Calculated properties

YbNi2Sn in Pm-3m; HISS; density of states within about 0.4 eV of the Fermi energy: 0.491 states/eV per atom
LuMg3Rh4 in R-3m; DFT-r2SCAN; Lu 5d partial density of states at the Fermi level per eV per Lu atom: 0.25; Lu 4f partial density of states at the Fermi level per eV per Lu atom: 0.005; Rh 4d partial density of states at the Fermi level per eV per Rh atom: 0.56
BaNiSi in Cmce; DFT-r2SCAN; real part ε_1 of the complex permittivity for 633 nm light: -1.1; imaginary part of the relative permittivity at 633 nm: 11
cubic yttria in Ia-3, Hf_Y–V_Y; PBE0 (remark: the host may rearrange around Hf_Y–v_Y(+2); the host may rearrange around v_Y(+1)); pairing energy (energy released on pairing) for Hf_Y• + V_Y• ⇌ (Hf_Y-V_Y)••: 0.11 eV
mullite-type Bi2Al4O9(100) with a tetragonal MoSi2(001) overlayer; r2SCAN+rVV10 (remark: this method failed a lab check: work of separation); work of separation per unit area: 0.24 J m⁻²
Sr12Fe8O27 in P-1; r2SCAN+U; net magnetic moment μ: 0.7 μB per atom
Li3Fe2(AsO4)3 in P2_1/c; r2SCAN+U; Fe 3d orbital occupancy per atom: 5.6; mean energy of the filled iron 3d states measured from the valence band edge: -5.51 eV; As 4s orbital occupancy per atom: 0.5; mean energy of the filled arsenic 4s states measured from the valence band edge: -8.54 eV; As 4p orbital occupancy per atom: 1.2; mean energy of the filled arsenic 4p states measured from the valence band edge: -4.60 eV
SiC(110) [F-43m]/cubic GaSb(110) interface; r2SCAN+rVV10 with HSE06 band edges; valence band offset ΔE_v (positive if lower in GaSb): -1.35 eV; conduction band offset ΔE_c (positive if lower in GaSb): 0.261 eV